Crystal, Symmetry, System, Theory, Remark, Result
K2MnF8, Pnma, (001) surface, "HSE06, as a correction to r2SCAN+rVV10", the crystal distorts in a learned potential, surface IP (HSE06) 9.75 eV; electron affinity χ of the lowest-energy surface calculated with HSE06 7.70 eV
(001) NbAgCs2S4 surface, "Fddd, #70", against: InP, "HSE06, as a correction to r2SCAN+rVV10", about 0.6 eV less on a face of like energy, surface IP (HSE06) 5.15 eV; surface HSE06 electron affinity 1.97 eV
MgGa2SiN4, Pmn21, "(110) surface, against: TiO2", "HSE06, as a correction to r2SCAN+rVV10", about 0.8 eV more on a face of like energy, surface IP (HSE06) 5.99 eV; surface HSE06 electron affinity 1.31 eV
Zn4Te3Se, P-43m, (110) surface, "HSE06, as a correction to r2SCAN+rVV10", -, surface IP (HSE06) 5.71 eV; surface HSE06 electron affinity 3.56 eV
(11-20) LiGe3SbTe5 surface, "R3m, #160", -, "HSE06, as a correction to r2SCAN+rVV10", a learned potential puts a cut that couldn't be used 0.14 J/m² lower, surface IP (HSE06) 4.96 eV; electron affinity χ of the lowest-energy surface calculated with HSE06 3.94 eV
(100) HfBaN2 surface, "P2_1/c, #14", -, "HSE06, as a correction to r2SCAN+rVV10", -, surface IP (HSE06) 2.21 eV; electron affinity χ of the lowest-energy surface calculated with HSE06 -0.37 eV